First-principles data

CdMgHg2STe3 (space group Pmm2, no. 25); DFT-PBE; cell volume (8 atoms): 263.9 Å³
Cu2MgSiSe4 (space group Pmn21); r2SCANh; cell volume V: 351.4 Å³; number of formula units Z: 2
TaZn3 (space group P6_3/mmc, no. 194); DFT-PBEsol; volume of the unit cell: 231.3 Å³; number of atoms in the cell: 16
MgAl2Se4 (space group P-42m, no. 111); DFT (LDA); unit cell volume: 167.9 Å³; number of formula units Z: 1
LiAlCl4 (space group P21/c); r2SCAN+rVV10; volume of the unit cell: 557.3 Å³; number of atoms in the cell: 24; volume per atom: 23.22 Å³
α-NaOH (space group Cmcm); DFT-PBE; cell volume: 134.8 Å³; number of formula units Z: 4
Pb8S2TeSe5 (space group I4/mmm, no. 139); MACE-MPA-0 (machine-learned potential); cell volume V (32 atoms): 967.6 Å³
TbAgGa2 (space group Pnma, no. 62); r2SCAN+rVV10; cell volume: 301.8 Å³; number of formula units Z: 4
CsLiS (space group R-3m, no. 166); PET-OMAD-S (machine-learned potential); unit cell volume (hexagonal axes): 561.5 Å³; number of atoms in the cell: 18; volume per atom: 31.19 Å³
RuCoAl2 (space group Fm-3m, no. 225); DFT (LDA); unit cell volume: 192.2 Å³; number of formula units Z: 4
PbCdTe2 (space group P-4m2, no. 115); LAK; volume of the unit cell: 175.2 Å³; number of atoms in the cell: 4; volume per atom: 43.80 Å³
K4Ge2Os2O11 (space group R-3m, no. 166); DFT-r2SCAN; unit cell volume (hexagonal axes): 772.9 Å³; number of atoms in the cell: 57
Au2RuO3 (space group C2/m, no. 12); DFT-r2SCAN; volume of the unit cell: 326.9 Å³; number of formula units Z: 4; volume per atom: 13.62 Å³
Na2CdS2 (space group Pccn); DFT-r2SCAN; unit cell volume (20 atoms): 483.0 Å³; volume per atom: 24.15 Å³
YZrO2N (space group C2/m); DFT-r2SCAN; unit cell volume (Z = 4): 257.2 Å³
IrGa2 (space group Immm, no. 71); DFT-HSE06; unit cell volume (6 atoms): 102.0 Å³
Sr2ZrTiO6 (space group Pmm2); MACE-MPA-0 (machine-learned potential); volume of the conventional unit cell: 138.0 Å³; number of atoms in the cell: 10; volume per atom: 13.80 Å³
Ta6PtAl (space group P-4m2); PET-OMat-S (machine-learned potential); cell volume: 280.1 Å³; number of atoms in the cell: 16
Cs2SrZnBr6 (space group Fm-3m); CAM-B3LYP; volume of the conventional unit cell (40 atoms): 1448 Å³
Rb2CdZnBi2 (space group P-6m2); PBEsol0; cell volume: 223.4 Å³; number of formula units Z: 1
ZrS (space group P4/nmm, no. 129); DFT-r2SCAN; volume of the unit cell (4 atoms): 71.95 Å³
NaBaSb (space group P-62m, no. 189); vdW-DF3-opt2; unit-cell volume: 310.7 Å³; number of atoms in the cell: 9
Tl3Ca2TaS6 (space group C2/m, no. 12); r2SCAN+rVV10; volume of the conventional unit cell (24 atoms): 584.2 Å³
Mg2SSe (space group R-3m); DFT (LDA); volume of the conventional unit cell (hexagonal axes): 222.4 Å³; number of formula units Z: 3
orthorhombic GeTe; DFT (LDA); conventional cell volume (Z = 4): 210.8 Å³
Y2AlSi2 (space group Immm, no. 71); DFT-r2SCAN; unit cell volume (Z = 2): 203.5 Å³; volume per atom: 20.35 Å³
Sc2In4Te3S5 (space group Pm, no. 6); rev-vdW-DF2; unit cell volume (14 atoms): 389.3 Å³
AgPS2 (space group R-3, no. 148); PET-MAD-S 1.6 (machine-learned potential); unit-cell volume (hexagonal axes, 72 atoms): 1547 Å³
LiBiGe3Te5 (space group R3m); r2SCAN+rVV10; unit-cell volume (hexagonal axes, Z = 3): 837.6 Å³; volume per atom: 27.92 Å³
MgCdSe2 (space group P-4m2, no. 115); DFT-r2SCAN; unit-cell volume: 220.3 Å³; number of atoms in the cell: 8; volume per atom: 27.54 Å³
Sr3Ca5As4 (space group C2); SCAN+rVV10; volume of the unit cell (24 atoms): 699.5 Å³
ZrTaNb2 (space group P4/mmm, no. 123); DFT-r2SCAN; conventional cell volume (Z = 1): 76.96 Å³